DFT results

When Ba2GeBr (Pnma) is calculated with r2SCAN+rVV10, the maximum magnetic moment on an individual atom is 0.13 μB, the saturation magnetic polarisation Js is 0.06 T and the modulus of the electron spin polarization P(EF) is 32 %.
We ran r2SCAN+U on Ca2FeTaO6 (P21/c) and found that its maximum magnetic moment on an individual atom is 4.03 μB, its saturation magnetic polarisation Js is 0.00 T and its energy advantage of parallel spin alignment over the best alternative arrangement is -19 meV per magnetic atom.